Computed values

SbP2O6F (C2/c) by r2SCAN -> calculated change in band gap per unit volumetric strain -3.06 eV, calculated dE_g^dir/d ln V -3.03 eV